[BLYP] Mg4Au3In [R-3m]: unit cell volume (hexagonal axes, 24 atoms) = 477.1 Å³, volume per atom = 19.88 Å³
[EAM (force field)] WCuAl4 [Cmme] (remark: doubtful: it relaxed to a cell whose proportions differ from the given one's by over 8%): unit cell volume (24 atoms) = 430.3 Å³, volume per atom = 17.93 Å³
[DFT-HSE06] Rb2LaInO4 [P2/m]: unit cell volume (Z = 1) = 141.0 Å³
[HSEsol] Sn2Ge5Si [P3m1]: unit cell volume = 198.3 Å³, number of formula units Z = 1
[DFT-r2SCAN] Li4B2O5 [C2/c]: unit cell volume (Z = 4) = 387.6 Å³, volume per atom = 8.810 Å³
[DFT-PBE] cubic Na3PSe4 [I-43m]: unit cell volume (16 atoms) = 402.7 Å³
[HSE03] CoPb2 [C2/m] (remark: doubtful: it relaxed to a cell whose proportions differ from the given one's by over 8%): unit cell volume (Z = 4) = 294.4 Å³
[DFT-PBE] half-Heusler LiInGe: unit cell volume = 264.5 Å³, number of formula units Z = 4
[DFT-r2SCAN] ZrTiBi [I4/mmm]: unit cell volume = 264.0 Å³, number of atoms in the cell = 12, volume per atom = 22.00 Å³
[PBE+D3(BJ)] Tl3AlGa2Se5Te [Cm]: unit cell volume (24 atoms) = 680.6 Å³, volume per atom = 28.36 Å³
[PET-OMat-S (machine-learned potential)] ordered Ga0.6Al0.4P0.6Sb0.4 [Cm]: unit cell volume (20 atoms) = 487.2 Å³
[PBEsol+D3] CuAu-ordered Al0.5Ga0.5As [P-4m2]: unit cell volume (4 atoms) = 90.52 Å³
[RPBE] rock-salt LiBr [Fm-3m]: unit cell volume = 177.0 Å³, number of formula units Z = 4
[r2SCAN+U] BaNi4O8 [R-3m]: unit cell volume (hexagonal axes, 39 atoms) = 532.4 Å³
[PBE+D3(BJ)] BiAsSTe2 [R3m]: unit cell volume (hexagonal axes, 15 atoms) = 410.3 Å³, volume per atom = 27.36 Å³
[HSEsol] RbC8 [Fddd]: unit cell volume = 931.7 Å³, number of atoms in the cell = 72